At the SevenNet-0+D3(BJ) (machine-learned potential) level, a sheet of Bi2Te3 (R-3m) (2 layers) shows an energy of cleavage of 0.4 J/m2.